V₂O₂F₃ (P-1, triclinic) was studied in r²SCAN+U, where its effective density of valence states at 300 K equals 1.1e+20 per cm³, its distance to the next valence band of its spin equals 0.07 eV and its distance to the valence top of the other spin equals 2.12 eV.
Y₂CuB₄O₁₀ (P2₁/c, monoclinic) was studied in DFT (r2SCAN), where its effective density of valence states at 300 K equals 1.4e+21 per cm³, its distance to the next valence band of its spin equals 0.00 eV and its distance to the valence top of the other spin equals 0.33 eV.